crystal, space group, system, theory, formation energy from the elements [eV per atom]
Si1.5Ge0.5ON2, Cmc21, random alloy, r²SCAN, -1.53